We ran r2SCAN+U on Cr1 F6 Mg1 Na1 (space group P-31c, #163) and found that its μ_0M_s is 0.31 T.
When AuHf4N2S (space group P-6m2) is calculated with r2SCAN, the N(E_F) with SOC is 0.35 per eV per atom.